## CuBO$_{2}$ (space group I$\bar{4}$2d)
r²SCAN results
volume: 8.0 Å³/atom